Computed values

Formula & Space group & Case & Method & Result \\
\hline
CsTlPo2 & I4/mcm & - & r²SCAN+rVV10 & atomic volume 41.5 Å^3/atom \\
AgAuBr3Cl & Cc & - & DFT-HSE06 & calculated smallest direct band-gap energy E$_g$,dir 1.78 eV \\
gamma-CsSnBr$_3$ & - & - & r²SCAN+rVV10 & atomic volume 38.0 Å^3/atom \\
ThPaW2B4 & Pmn21 & - & DFT-r2SCAN & current spin polarisation (positive for majority spin) -7 %; minimum directional plasma frequency 2.18 eV; highest Drude plasma frequency along any direction 2.51 eV; ρλ product 18.5 10⁻¹⁶ Ω m²; best-axis resistivity scaling figure of merit ρ$_0$ × λ 17.5 10⁻¹⁶ Ω m²; highest ρλ among the transport axes 20.8 10⁻¹⁶ Ω m² \\
BaCu2Se2 & I4/mmm & -1.5% biaxial strain in the (001) plane, other dimensions held & r²SCAN+SOC & electron band mass 0.23 m0 \\
scandium titanium hydride ScTiH$_3$ & R3m, rhombohedral & - & DFT-r2SCAN & phonon-limited resistivity at 300 K along the most conductive direction (r2SCAN) 35.65 μΩ·cm; r2SCAN electrical resistivity anisotropy ratio (max/min) 2.44; phonon-limited resistivity at 77 K from the Ziman formula (r2SCAN) 6.41 μΩ·cm; phonon-limited temperature coefficient of resistivity α (300 K) 0.386 % per K; electron transport lifetime τ$_{tr}$ at 300 K (Drude model, r2SCAN) 8.6 fs; unscreened plasma frequency ω$_p$ from the r²SCAN functional 3.58 eV \\
Sr$_3$O$_2$(O$_2$) & C2/m, monoclinic & - & DFT-r2SCAN & net magnetization 0.00 Bohr magnetons per atom \\
lithium scandium oxide LiScO$_2$ & I4$_1$/amd, tetragonal & - & DFT-r2SCAN & ε$_s$ 23.0 \\